Simulation summary

Formula  Space group  Theory  Result
TiCuSiP  P4/nmm  DFT-r2SCAN  orbital-resolved DOS at EF for Ti 3d (eV⁻¹ per Ti atom) 0.50; orbital-resolved DOS at EF for Cu 3d (eV⁻¹ per Cu atom) 0.050; orbital-resolved DOS at EF for Si 3p (eV⁻¹ per Si atom) 0.11; orbital-resolved DOS at EF for P 3p (eV⁻¹ per P atom) 0.12
CaNi₂P₂  P4/nmm, tetragonal  DFT-r2SCAN  orbital-resolved DOS at EF for Ca 3d (eV⁻¹ per Ca atom) 0.27; orbital-resolved DOS at EF for Ni 3d (eV⁻¹ per Ni atom) 0.74; orbital-resolved DOS at EF for P 3p (eV⁻¹ per P atom) 0.41
Sr₂YAu₄Ga₃  P4̄m2, tetragonal  DFT-r2SCAN  orbital-resolved DOS at EF for Sr 4d (eV⁻¹ per Sr atom) 0.44; orbital-resolved DOS at EF for Y 4d (eV⁻¹ per Y atom) 0.71; orbital-resolved DOS at EF for Au 5d (eV⁻¹ per Au atom) 0.090; orbital-resolved DOS at EF for Ga 4s (eV⁻¹ per Ga atom) 0.057; orbital-resolved DOS at EF for Ga 4p (eV⁻¹ per Ga atom) 0.55
YAgZn₃  Cmcm, orthorhombic  DFT-r2SCAN  orbital-resolved DOS at EF for Y 4d (eV⁻¹ per Y atom) 1.32; orbital-resolved DOS at EF for Ag 4d (eV⁻¹ per Ag atom) 0.049; orbital-resolved DOS at EF for Zn 3d (eV⁻¹ per Zn atom) 0.009
AgVS₂  P6₃/mmc, hexagonal  DFT-r2SCAN  orbital-resolved DOS at EF for Ag 4d (eV⁻¹ per Ag atom) 0.001; orbital-resolved DOS at EF for V 3d (eV⁻¹ per V atom) 0.11; orbital-resolved DOS at EF for S 3p (eV⁻¹ per S atom) 0.009
CaYRh₂  P4/mmm, tetragonal  DFT-r2SCAN  orbital-resolved DOS at EF for Ca 3d (eV⁻¹ per Ca atom) 0.20; orbital-resolved DOS at EF for Y 4d (eV⁻¹ per Y atom) 0.35; orbital-resolved DOS at EF for Rh 4d (eV⁻¹ per Rh atom) 0.23
Y₂MgIn₃  Fmmm, orthorhombic  DFT-r2SCAN  orbital-resolved DOS at EF for Y 4d (eV⁻¹ per Y atom) 0.93; orbital-resolved DOS at EF for In 5s (eV⁻¹ per In atom) 0.021; orbital-resolved DOS at EF for In 5p (eV⁻¹ per In atom) 0.26
NiAgBi₂  P3̄m1, trigonal  DFT-r2SCAN  orbital-resolved DOS at EF for Ni 3d (eV⁻¹ per Ni atom) 0.40; orbital-resolved DOS at EF for Ag 4d (eV⁻¹ per Ag atom) 0.046; orbital-resolved DOS at EF for Bi 6s (eV⁻¹ per Bi atom) 0.032; orbital-resolved DOS at EF for Bi 6p (eV⁻¹ per Bi atom) 0.39
SrNiCu3  Cmcm  DFT-r2SCAN  orbital-resolved DOS at EF for Sr 4d (eV⁻¹ per Sr atom) 0.42; orbital-resolved DOS at EF for Ni 3d (eV⁻¹ per Ni atom) 0.68; orbital-resolved DOS at EF for Cu 3d (eV⁻¹ per Cu atom) 0.10
Hg5Tl2Te  Cm  DFT-r2SCAN  orbital-resolved DOS at EF for Hg 5d (eV⁻¹ per Hg atom) 0.001; orbital-resolved DOS at EF for Tl 6s (eV⁻¹ per Tl atom) 0.013; orbital-resolved DOS at EF for Tl 6p (eV⁻¹ per Tl atom) 0.096; orbital-resolved DOS at EF for Te 5s (eV⁻¹ per Te atom) 0.006; orbital-resolved DOS at EF for Te 5p (eV⁻¹ per Te atom) 0.032
Li2ZnSn  Fm-3m  DFT-r2SCAN  orbital-resolved DOS at EF for Zn 3d (eV⁻¹ per Zn atom) 0.009; orbital-resolved DOS at EF for Sn 5s (eV⁻¹ per Sn atom) 0.034; orbital-resolved DOS at EF for Sn 5p (eV⁻¹ per Sn atom) 0.72
Y6SiP2S3  C2/m  DFT-r2SCAN  orbital-resolved DOS at EF for Y 4d (eV⁻¹ per Y atom) 0.40; orbital-resolved DOS at EF for Si 3p (eV⁻¹ per Si atom) 0.13; orbital-resolved DOS at EF for P 3p (eV⁻¹ per P atom) 0.066; orbital-resolved DOS at EF for S 3p (eV⁻¹ per S atom) 0.057
AlGe  Cm, monoclinic  DFT-r2SCAN  orbital-resolved DOS at EF for Al 3p (eV⁻¹ per Al atom) 0.091; orbital-resolved DOS at EF for Ge 4s (eV⁻¹ per Ge atom) 0.030; orbital-resolved DOS at EF for Ge 4p (eV⁻¹ per Ge atom) 0.27
K4Tl3Cl8  C2/m  r2SCAN+rVV10  orbital-resolved DOS at EF for Tl 6s (eV⁻¹ per Tl atom) 0.87; orbital-resolved DOS at EF for Tl 6p (eV⁻¹ per Tl atom) 0.031; orbital-resolved DOS at EF for Cl 3p (eV⁻¹ per Cl atom) 0.58
Hf₂PdPt  Pmn2₁, orthorhombic  DFT-r2SCAN  orbital-resolved DOS at EF for Hf 5d (eV⁻¹ per Hf atom) 0.78; orbital-resolved DOS at EF for Pd 4d (eV⁻¹ per Pd atom) 0.11; orbital-resolved DOS at EF for Pt 5d (eV⁻¹ per Pt atom) 0.099
ScMn₂B₆  Immm, orthorhombic  DFT-r2SCAN  orbital-resolved DOS at EF for Sc 3d (eV⁻¹ per Sc atom) 0.19; orbital-resolved DOS at EF for Mn 3d (eV⁻¹ per Mn atom) 0.55; orbital-resolved DOS at EF for B 2p (eV⁻¹ per B atom) 0.090
Co₂N (dicobalt nitride)  Cmmm, orthorhombic  DFT-r2SCAN  orbital-resolved DOS at EF for Co 3d (eV⁻¹ per Co atom) 0.37; orbital-resolved DOS at EF for N 2p (eV⁻¹ per N atom) 0.063
Sc₄Ge₂C  I4/mmm, tetragonal  DFT-r2SCAN  orbital-resolved DOS at EF for Sc 3d (eV⁻¹ per Sc atom) 0.11; orbital-resolved DOS at EF for Ge 4s (eV⁻¹ per Ge atom) 0.002; orbital-resolved DOS at EF for Ge 4p (eV⁻¹ per Ge atom) 0.040; orbital-resolved DOS at EF for C 2p (eV⁻¹ per C atom) 0.015
Nb₃Ni₄Ge₄  Immm, orthorhombic  DFT-r2SCAN  orbital-resolved DOS at EF for Nb 4d (eV⁻¹ per Nb atom) 1.53; orbital-resolved DOS at EF for Ni 3d (eV⁻¹ per Ni atom) 0.84; orbital-resolved DOS at EF for Ge 4s (eV⁻¹ per Ge atom) 0.033; orbital-resolved DOS at EF for Ge 4p (eV⁻¹ per Ge atom) 0.19
CaNiSn2  P21/m  DFT-r2SCAN  orbital-resolved DOS at EF for Ca 3d (eV⁻¹ per Ca atom) 0.29; orbital-resolved DOS at EF for Ni 3d (eV⁻¹ per Ni atom) 0.46; orbital-resolved DOS at EF for Sn 5s (eV⁻¹ per Sn atom) 0.037; orbital-resolved DOS at EF for Sn 5p (eV⁻¹ per Sn atom) 0.36
PdCu₁₄Ge  Amm2, orthorhombic  DFT-r2SCAN  orbital-resolved DOS at EF for Pd 4d (eV⁻¹ per Pd atom) 0.26; orbital-resolved DOS at EF for Cu 3d (eV⁻¹ per Cu atom) 0.11; orbital-resolved DOS at EF for Ge 4s (eV⁻¹ per Ge atom) 0.054; orbital-resolved DOS at EF for Ge 4p (eV⁻¹ per Ge atom) 0.53
MnCoRuZn  F4̄3m, cubic  DFT-r2SCAN  orbital-resolved DOS at EF for Mn 3d (eV⁻¹ per Mn atom) 0.53; orbital-resolved DOS at EF for Co 3d (eV⁻¹ per Co atom) 1.32; orbital-resolved DOS at EF for Ru 4d (eV⁻¹ per Ru atom) 1.03; orbital-resolved DOS at EF for Zn 3d (eV⁻¹ per Zn atom) 0.031
Rh₄Zn₃Ge  I4/mmm, tetragonal  DFT-r2SCAN  orbital-resolved DOS at EF for Rh 4d (eV⁻¹ per Rh atom) 0.42; orbital-resolved DOS at EF for Zn 3d (eV⁻¹ per Zn atom) 0.013; orbital-resolved DOS at EF for Ge 4s (eV⁻¹ per Ge atom) 0.030; orbital-resolved DOS at EF for Ge 4p (eV⁻¹ per Ge atom) 0.14
Ca₆PdGe₂  P6̄2m, hexagonal  DFT-r2SCAN  orbital-resolved DOS at EF for Ca 3d (eV⁻¹ per Ca atom) 0.50; orbital-resolved DOS at EF for Pd 4d (eV⁻¹ per Pd atom) 0.024; orbital-resolved DOS at EF for Ge 4s (eV⁻¹ per Ge atom) 0.013; orbital-resolved DOS at EF for Ge 4p (eV⁻¹ per Ge atom) 1.23